First-principles data

(H2SO4)(N3S4)(HSO4) in P1
functional: r2SCAN+D4
formation enthalpy: -0.65 eV/atom

CdCu in P4/mmm
functional: LDA
calculated energy gap: 0.00 eV

AuCsO2 in Pmma
functional: r2SCANh
net magnetization: 0.00 μ_B/atom

1.4 µm, 1×10¹⁵ cm⁻³ doped Ga2AsP layer
functional: PBE phonon scattering with HSE06-matched bands in an energy-diffusion equation
electron drift velocity at breakdown: 0.607 10⁷ cm/s

w-aluminium nitride, (11-20)-plane biaxial strain: +1.6%
functional: GW (G0W0@PBE)
calculated energy gap: 5.60 eV
observed: unstrained AlN (wurtzite, P63mc): band gap 6.2 eV (298 K)

Al5RuTi2 in P4/mmm
functional: MACE-MPA-0 (machine-learned potential)
remark: without LO-TO splitting
highest phonon wavenumber at q = 0 (without LO–TO splitting): 328 cm^-1

Ag2CaLu2S5 in Cm
functional: r2SCAN
signed distance to the hull of all other phases (positive above): 25 meV atom⁻¹

RbAu3Se2 in P-3m1
functional: r2SCAN
net magnetization: 0.00 μ_B/atom